Computed values

Within r2SCAN, NaCl-type SrSe is found to have an αV/3 (300 K) of 13.94 10⁻⁶/K, a Grüneisen parameter at 300 K of 1.444, a Cp at 300 K of 49.36 J/(mol K) and an entropy S at T = 298.15 K of 80.92 J/(mol K). Within r2SCAN, RhSbS in P2₁3, no. 198 is found to have a heat capacity at 50 K and constant volume of 12.9 J/(mol K), a heat capacity at 100 K and constant volume of 37.8 J/(mol K), a heat capacity at 200 K and constant volume of 60.9 J/(mol K), a heat capacity at 298 K and constant volume of 67.8 J/(mol K), a heat capacity at 600 K and constant volume of 72.9 J/(mol K) and a heat capacity at 1000 K and constant volume of 74.1 J/(mol K). Within r2SCAN, Ca₆PdIn₅ in Immm, no. 71 is found to have an energy above the hull (EAH) of 44 meV/atom, a crystal binding energy relative to isolated atoms of 2.95 eV per atom, an electronic density of states at the Fermi level N(EF) of 0.52 per eV per atom, an unrenormalized Sommerfeld coefficient γ0 of 14.8 mJ/(mol K²) and a mass density of 4.71 g/cc. Within PBEsol+DMFT, a (110)-oriented film of VCoAs (around 8 Å in thickness, indices relative to the ordered structure's axes, outermost Co exchanged for Ru) is found to have a linear specific heat coefficient γ of 8.127 mJ/(mol K²).